Crystal & Symmetry & Theory & Result \\
\hline
TiNbO$_{4}$ & #119 & WC & conventional cell volume (Z = 2) 146.2 Å³; volume per atom 12.18 Å³ \\
Co$_{4}$AlGe$_{3}$ & #146 & PBEsol & conventional cell volume (hexagonal axes, Z = 3) 283.2 Å³ \\
Tm$_{3}$La$_{2}$Co$_{3}$Ga$_{2}$ & #199 & PBE & conventional cell volume 842.0 Å³; number of atoms in the cell 40 \\
TiHf$_{2}$NbO$_{8}$ & #35 & PET-OMat-S (machine-learned potential) & conventional cell volume 290.9 Å³; number of formula units Z 2 \\
Sc$_{6}$ZrS$_{8}$ & #225 & r2SCAN & conventional cell volume 1117 Å³; number of formula units Z 4 \\
L12 VRh$_{3}$ & - & LDA & conventional cell volume (4 atoms) 52.02 Å³; volume per atom 13.01 Å³ \\
low-temperature monoclinic barium bismuthate & #14 & PBEsol & conventional cell volume 327.8 Å³; number of atoms in the cell 20 \\
Ni$_{3}$Hg$_{2}$S$_{2}$ & #166 & r2SCAN & conventional cell volume (hexagonal axes, Z = 3) 350.7 Å³; volume per atom 16.70 Å³ \\
Ti$_{6}$ZrMoC$_{4}$ & #160 & SevenNet-l3i5 (machine-learned potential) & conventional cell volume (hexagonal axes, 36 atoms) 491.9 Å³ \\
NaBaLaTeO$_{6}$ & #216 & r2SCAN & conventional cell volume 546.7 Å³; number of atoms in the cell 40 \\
defect chalcopyrite zinc thiogallate & - & PBEsol & conventional cell volume (Z = 2) 288.6 Å³ \\
CrGeSbO$_{6}$ & #102 & HSE06 & conventional cell volume (18 atoms) 183.6 Å³ \\
MgRh$_{2}$In & #225 & r2SCAN & conventional cell volume (16 atoms) 249.1 Å³ \\
KPtBi & P21/m & r2SCAN & conventional cell volume 360.7 Å³; number of formula units Z 4; volume per atom 30.06 Å³ \\
Cd$_{2}$Al$_{3}$InO$_{8}$ & #166 & PBEsol & conventional cell volume (hexagonal axes) 471.8 Å³; number of atoms in the cell 42 \\
Cu$_{2}$ZnSiO$_{4}$ & #164 & SevenNet-l3i5 (machine-learned potential) & conventional cell volume (8 atoms) 87.53 Å³; volume per atom 10.94 Å³ \\
Ho$_{2}$Fe$_{2}$Ge$_{2}$C & #12 & r2SCAN & conventional cell volume (Z = 2) 228.2 Å³ \\
Mo2N & I41/amd & PBE & conventional cell volume (Z = 4) 145.3 Å³; volume per atom 12.11 Å³ \\
MgLaAlO4 & I4mm & MACE-MPA-0 (machine-learned potential) & conventional cell volume (14 atoms) 175.8 Å³ \\
K$_{3}$SmGa$_{3}$B$_{12}$S$_{12}$I & #182 & BLYP & conventional cell volume (Z = 2) 1448 Å³; volume per atom 22.62 Å³ \\
Ti3Fe3Ir3InGa2 & Imm2 & r²SCAN+rVV10 & conventional cell volume 326.5 Å³; number of atoms in the cell 24; volume per atom 13.60 Å³ \\
Ta3Se12I & P4/mnc & PBEsol & conventional cell volume (64 atoms) 1676 Å³ \\
Ca3Mg7Zn2 & R-3m & r2SCAN & conventional cell volume (hexagonal axes, Z = 3) 913.3 Å³; volume per atom 25.37 Å³ \\
half-Heusler TiIrAs & #216 & HSE06 & conventional cell volume 202.8 Å³; number of atoms in the cell 12; volume per atom 16.90 Å³ \\